## Pm-3m Ni3Ge(111) on Pm-3m TmAu(111)
r2SCAN+rVV10 results
separation work: 3.03 J/m^2
minimum interfacial distance: 2.59 Å
junction contact potential: 1.38 eV

## LuCuCd (space group P63/mmc)
DFT-r2SCAN results
heat of formation: -0.21 eV per atom

## GeGa₂O₄ (space group #40), (010)-plane biaxial strain: -2%
DFT-r2SCAN results
frequency of the lowest Γ-point optical mode (negative values denote imaginary frequencies): 27.41 cm-1
mean clamped-ion dielectric constant: 3.583
mean long-wavelength refractive index: 1.893

## RbCaClBr2 (space group Cmcm), on the lattice of KCaClBr2
DFT-HSE06 results
computed Eg: 5.96 eV

## CaTaO₂ (space group #12), in the unit cell of CaVO₂
DFT-r2SCAN results
computed Eg: 0.00 eV

## Rb₂W₃O₉(TeO₃) (space group #159)
DFT-r2SCAN results
root-mean-square displacement of Rb along one axis at 0 K: 0.061 Å
root-mean-square displacement of W along one axis at 0 K: 0.029 Å
root-mean-square displacement of Te along one axis at 0 K: 0.034 Å
root-mean-square displacement of O along one axis at 0 K: 0.060 Å

## SrCaAl₄O₈ (space group #44)
DFT-r2SCAN results
maximum phonon frequency: 975 cm-1
highest zone-center longitudinal optical phonon frequency: 975 cm-1
average phonon frequency: 434 cm-1
Debye temperature ΘD based on the mean phonon frequency ⟨ω⟩: 832 K
maximum phonon gap: 0 cm-1
zero-point energy: 80.6 meV per atom

## Sn3GeS8 (space group P1)
DFT-HSE06 results
volume per atom: 29.1 A^3/atom

## RbPTeSe₃ (space group #12)
r2SCAN+rVV10 results
principal EFG component Vzz at the Rb site: -2.75 ×10²¹ V/m²
electric field gradient asymmetry η at the rubidium nucleus: 0.33
absolute value of the nuclear quadrupole coupling constant of rubidium: 8.88 MHz
highest Rb NQR frequency: 4.52 MHz
principal EFG component Vzz at the P site: -1.85 ×10²¹ V/m²
electric field gradient asymmetry η at the phosphorus nucleus: 0.40

## Cu₃FeRh₄O₉ (space group #160)
r2SCAN+U results
shear modulus G: 50 GPa
elastic modulus (E): 139 GPa

## Pt2NiIn (space group P4/mmm)
DFT-r2SCAN results
shear modulus G: 78.7 GPa
elastic modulus (E): 209 GPa
lateral contraction ratio ν: 0.33
calculated density: 15.4 g cm⁻³
bulk modulus of elasticity: 199 GPa
elastic anisotropy (universal index): 0.49

## Ba₂CaGa₂P₄ (space group #12)
r2SCAN+SOC results
remark: The undoped crystal's own electrons and holes change the coefficient by 10 μV/K or more up to 10¹⁹ per cm³ at 600 K and up to 10²⁰ at 900 K, and the second set's often at heavier doping and lower temperature too. Those values, of which some even have their sign reversed, hang on the gap, and on giving electrons and holes the same relaxation time. r2SCAN usually makes a gap too narrow. HSE06 gives these bands a gap of 0.86 eV
smallest principal value of intrinsic σ/τ at 300 K: 6.5e-05 ×10¹⁸ per Ω m s
smallest principal value of intrinsic σ/τ at 600 K: 0.020 ×10¹⁸ per Ω m s
smallest principal value of intrinsic σ/τ at 900 K: 0.16 ×10¹⁸ per Ω m s

## CsTl2AgCl4 (space group Cmcm)
r2SCAN+rVV10 results
heat of formation: -1.33 eV per atom

## ScZrSnN (space group #187)
DFT-r2SCAN results
calculated density: 6.551 g cm⁻³
average nearest-neighbor distance ⟨dNN⟩: 2.451 Å
lattice constant a: 3.287 Å
c: 14.57 Å
average Zr-site bond length (3 nearest neighbors): 2.317 Å

## Nb₂Cd₃Ir₃ (space group #166), SL with (m, n) = (1, 1)
DFT-r2SCAN results
electronic DOS in a window of about ±0.4 eV centered on the Fermi energy: 0.680 states/eV per atom

## Cr₄BC (space group #97), (001)-plane biaxial strain: -0.8%
DFT-PBEsol results
volume per atom: 8.8 A^3/atom

## Y2PdSn (space group Amm2), on the lattice of Y2PdGe
DFT-r2SCAN results
average nearest-neighbor distance ⟨dNN⟩: 2.867 Å
average Sn-site bond length (9 nearest neighbors): 2.979 Å

## ScZrNiRu (space group #47)
DFT-r2SCAN results
principal EFG component Vzz at the Ru site: -5.16 ×10²¹ V/m²
electric field gradient asymmetry η at the ruthenium nucleus: 0.88
absolute value of the nuclear quadrupole coupling constant of ruthenium: 57.4 MHz
highest Ru NQR frequency: 15.5 MHz

## C₂₈H₃₈Cl₂Cu₂N₂P₂PtS₂ (space group #2)
r2SCAN+rVV10 shifted to the HSE06 gap results
refractive index at 589 nm in a direction 43° from the a axis: 1.75
principal refractive index at 589 nm (axis inclined 23° to c): 1.85
refractive index at 589 nm for light polarized at 41° to b: 2.18

## Nb₂PdS₆ (space group #12)
r2SCAN+SOC results
remark: The undoped crystal's own electrons and holes change the coefficient by 10 μV/K or more up to 10²⁰ per cm³ at 300 K, up to 10²⁰ at 600 K and up to 10²¹ at 900 K, and the second set's often at heavier doping and lower temperature too. Those values, of which some even have their sign reversed, hang on the overlap, and on giving electrons and holes the same relaxation time. r2SCAN can close a real gap. HSE06 gives these bands a gap of 0.01 eV
intrinsic conductivity normalised by the scattering time τ along the axis of highest σ at 300 K: 140 ×10¹⁸ per Ω m s
intrinsic conductivity normalised by the scattering time τ along the axis of highest σ at 600 K: 140 ×10¹⁸ per Ω m s
intrinsic conductivity normalised by the scattering time τ along the axis of highest σ at 900 K: 140 ×10¹⁸ per Ω m s
undoped conductivity-to-relaxation-time ratio in the second most conductive principal direction at 300 K: 19 ×10¹⁸ per Ω m s
undoped conductivity-to-relaxation-time ratio in the second most conductive principal direction at 600 K: 19 ×10¹⁸ per Ω m s
undoped conductivity-to-relaxation-time ratio in the second most conductive principal direction at 900 K: 19 ×10¹⁸ per Ω m s

## ordered Hf₀.₂₅Zr₀.₇₅Se₂ (space group #166)
r2SCAN+D3(BJ) results
bulk modulus: 33 GPa

## amorphous Si76N24 at 2.615 g/cm³
r2SCAN+rVV10 results
remark: a learned potential made the glass; this method failed its lab check; its conductivities tend to be low
harmonic (Allen-Feldman) thermal conductivity at 100 K: 0.431 W/m-K
harmonic (Allen-Feldman) thermal conductivity at 150 K: 0.603 W/m-K
harmonic (Allen-Feldman) thermal conductivity at 200 K: 0.710 W/m-K
harmonic (Allen-Feldman) thermal conductivity at 250 K: 0.777 W/m-K
harmonic (Allen-Feldman) thermal conductivity at 400 K: 0.871 W/m-K
harmonic (Allen-Feldman) thermal conductivity at 500 K: 0.897 W/m-K

## polar orthorhombic HfO₂ (space group #29), uniaxially strained by -1% along [010]
HSE06+BSE results
n_BSE(589 nm): 2.252
observed: unstrained HfO2 (phase not stated): refractive index = 2.08 (at 480 nm)

## Ni3Sn4 (space group C2/m)
r2SCAN with the coupling to phonons results
electronic heat capacity coefficient γel (r2SCAN functional): 7.85 mJ/(mol K²)

## Bi5Ru2O12 (space group C2/m)
DFT-r2SCAN results
shear modulus G: 44.3 GPa
elastic modulus (E): 118 GPa
lateral contraction ratio ν: 0.33
calculated density: 8.73 g cm⁻³
bulk modulus of elasticity: 113 GPa
elastic anisotropy (universal index): 1.1

## ordered Sr₀.₅Ca₀.₅Br₂ (space group #10)
r2SCAN+rVV10 results
E above hull: 35 meV per atom
E_coh: 4.01 eV per atom
calculated density: 3.62 g cm⁻³

## Ba₂AlH₇ (space group #15)
DFT-r2SCAN results
average LO phonon energy: 90 meV

## Hg5ZnSe2Te4 (space group P3m1)
SCAN results
computed Eg: 0.00 eV

## V3PbC (space group Cmcm), at 16 GPa
LAK results
electronic DOS in a window of about ±0.2 eV centered on the Fermi energy: 0.549 states/eV per atom

## Cu2Cr3TaS8 (space group R-3m), spins parallel
DFT-HSE06 results
electronic DOS in a window of about ±0.4 eV centered on the Fermi energy: 0.033 states/eV per atom
spin polarization P close to the Fermi level: -19.50 %
maximum local spin moment: 2.762 μ_B

## MnHg3Se4 (space group P-43m), no spin
WC results
computed Eg: 0.00 eV

## Ca₂MgAu₃Al₄ (space group #115)
DFT-r2SCAN results
spectral extent of optical hyperbolicity: 0.00 eV
mean interband ε″ (800–2500 nm): 27